DFT results

Cu2HgGeSe2Te2 (space group Fmm2), -0.8% biaxial strain in the (010) plane by PBEsol → lowest optical phonon at the zone centre (negative if imaginary) 30.52 cm⁻¹
low-temperature La2WO6, substitutional Zr impurity at the La site (Zr_La), Wyck. 4a, frac. coords. 0.07 0.08 0.92 by r²SCAN with HSE06 band edges (remark: further charges may be stable) → transition level above valence band (+2/+1) 1.05 eV, transition level below conduction band (+2/+1) 3.69 eV, transition level above valence band (+1/0) 3.75 eV, transition level below conduction band (+1/0) 1.00 eV
PdGeS4 (space group #10), in the unit cell of PdGeSe4 by rVV10 → lowest optical phonon at the zone centre (negative if imaginary) 95.77 cm⁻¹
nowackiite (Cu6Zn3As4S12), (11-20) surface, S-terminated, with Cu and ZnS beneath, from the bulk band edges by HSE06 → surface electron affinity 4.08 eV
InAsS3 (space group Pnma), (103) surface, ending in S over As, S, 2 S, InS2 and As, from the bulk band edges by HSE06 → surface electron affinity 4.63 eV
YBi2FeO6 (space group #146) by r²SCAN+U → computed least direct gap 2.78 eV, computed band gap with spin-orbit coupling 2.64 eV
Zr3Ir2PdZn3 (space group #189) by r2SCAN → mean Bader charge (Zr) 1.68 e, mean Bader charge (Ir) -1.93 e, mean Bader charge (Pd) -1.09 e, mean Bader charge (Zn) -0.04 e
LaAuGa4 (space group P21/m) by r2SCAN → mean Bader charge (La) 1.42 e, mean Bader charge (Au) -1.24 e, mean Bader charge (Ga) -0.05 e
CdAu2F8 (space group #124) by r2SCAN → rms displacement along one axis at 298 K (Cd) 0.103 Å, rms displacement along one axis at 298 K (Au) 0.102 Å, rms displacement along one axis at 298 K (F) 0.141 Å
Rb2TaNbO6 (space group Fm-3m) by r2SCAN → energy above hull 38 meV/atom, cohesive energy 6.05 eV/atom, density 6.83 g/cm³, formation energy with spin-orbit coupling -2.751 eV/atom
In4Bi3Sb (space group #215) by r²SCAN+rVV10 → formation energy -0.08 eV/atom
Ti8C3N4 (space group C2/m) by r2SCAN → wavelength (dip in reflectance) 390 nm, reflectance (dip in reflectance) 37 %
CaPt3B (space group P4mm) by r2SCAN → density 13.45 g/cm³, cohesive energy 5.84 eV/atom, states at Fermi level 0.31 per eV per atom
Cu2CdGeSe3S (space group Cm), (221) surface by HSE06, as a correction to r²SCAN → surface ionisation energy by HSE06 5.76 eV, surface electron affinity by HSE06 4.68 eV
CsSi3As3 (space group #55) by r²SCAN+rVV10 shifted to the HSE06 gap → refractive index at long wavelengths 2.83, electronic permittivity 8.01, refractive index at 589 nm 3.22, birefringence at long wavelengths 0.287, birefringence at 589 nm 0.421, onset of direct absorption at 1 per μm 1.94 eV
non-crystalline SiN0.562 (ρ = 2.281 g/cm³) by r²SCAN+rVV10 (remark: a learned potential made the glass; this method failed its lab check; its conductivities tend to be low) → Allen-Feldman thermal conductivity (100 K) 0.381 W/(m K), Allen-Feldman thermal conductivity (150 K) 0.548 W/(m K), Allen-Feldman thermal conductivity (200 K) 0.656 W/(m K), Allen-Feldman thermal conductivity (250 K) 0.727 W/(m K), Allen-Feldman thermal conductivity (400 K) 0.834 W/(m K), Allen-Feldman thermal conductivity (500 K) 0.866 W/(m K)
Zr2Ag3Al2 (space group #65) by r2SCAN → shear modulus 41.8 GPa, Young's modulus 111 GPa, Poisson ratio 0.32, density 7.21 g/cm³, hydrostatic bulk modulus 103 GPa, universal anisotropy index 1.9
ordered In0.25Ga0.5Al0.25As (space group #25), (001) biaxial strain, ε = +0.8% by PBEsol → lowest optical phonon at the zone centre (negative if imaginary) 52.64 cm⁻¹
YCu2ScO2Se2 (space group P4mm) by r2SCAN (remark: signs depend on the cell's orientation) → second-harmonic coefficient (d31) -25.9 pm/V, second-harmonic coefficient (d33) -1.84 pm/V
VZr2 (space group #191) by PBEsol → magnetic moment 0.40 μB/atom
C20H18Br2O4 (space group P-1) by r²SCAN+rVV10 → electrons per atom (filled shells, Br 4p) 5.1, band centre from the valence band top (filled shells, Br 4p) -1.67 eV
C12H17NO3S (space group P-1) by r²SCAN+rVV10 → elastic constant (C45) -0.2 GPa, elastic constant (C46) -0.3 GPa, elastic constant (C56) 0.3 GPa
CuGe3As4 (space group Pmn21), Sb substituting for As (site 1 of 3), 1 in 16 by HISS → density of states within about 0.4 eV of the Fermi level 0.119 states/eV per atom
RbBH4 (space group #137) by HSE06 → computed least direct gap 7.27 eV